hybrid DFT (HSE06) predicts that InAl3P3As (P3m1) (remark: without LO-TO splitting) has an ω_max(Γ) of 460 cm-1.
RPA predicts that naquite (FeSi) (r2SCAN-optimized structure) has a cohesive energy E_coh of 4.63 eV per atom.
r2SCAN with HSE06 band edges predicts that the H interstitial (H_i) in GaAl7N8 (Cm) (growth conditions giving the lowest defect formation energy) has a ΔHf (EF = E_VBM + Eg/2) of 2.44 eV.
r2SCAN+rVV10 predicts that a two-dimensional (2D) nanosheet of Fe2Ga2S5 (P-3m1) (1 layer thick) (remark: not the ground state) has an energy of cleavage of 0.27 J/m².
r2SCAN+D3 gives W5B21 (P6_3/m) a bulk modulus of 299 GPa.
r2SCAN+U predicts that CaNi2F6 (P-31m) has a heat of formation of -2.94 eV per atom.
DFT (r2SCAN) predicts that a dilute Mn impurity in kagome FeSn (P6/mmm) (remark: it replaces Fe) has a dissolution energy at saturation of -0.11 eV, a volume difference relative to the pure host of 1.8 Å³ per solute atom and a μ_solute of 3.1 μB.
DFT (r2SCAN) gives Ta2Nb5Ni6 (R-3m) an absolute value of the nuclear quadrupole coupling constant of nickel of 3.64 MHz and a highest Ni NQR frequency of 1.89 MHz.
DFT (r2SCAN) gives V3W (P4/mmm) a CIELAB lightness of 79, a CIELAB a* (+ red, − green) of -1, a color parameter b* of 2 and a C*ab of 2.
TASK gives CIN (R3m) (at a pressure of 3 GPa) a calculated Eg of 5.09 eV.
DFT (r2SCAN) predicts that Pb2BiUO8 (Cmmm) has a heat of formation of -1.78 eV per atom.
rVV10 gives Ba2HgS5 (Pnma) a calculated Eg of 1.48 eV.
r2SCAN with HSE06 band edges gives N on the P site (NP) in anti-bixbyite Mg3P2 (Wyckoff site 8a, x = 0, y = 0, z = 0) an unpaired-electron count n_unp at a net charge of +1 of 1 and an unpaired-electron count n_unp at a net charge of 0 of 0.00.
r2SCAN+rVV10 gives a (10-10)-oriented surface of wurtzite InP (P6_3mc) a surface formation energy of 0.75 J/m². As measured, InP (F-43m) has a surface energy of 0.86 J/m² (single crystal, (110) face, indentation bend fracture).
DFT-PBEsol predicts that TaNb5As2P4 (Imm2) has a heat of formation of -0.97 eV per atom.
hybrid DFT (HSE06) predicts that a film with its surfaces parallel to the (100) planes of HfWTi2O8 (t_film ≈ 10 Å, surface ∥ parent {100}_tet) (remark: doubtful) has a calculated Eg of 0.25 eV.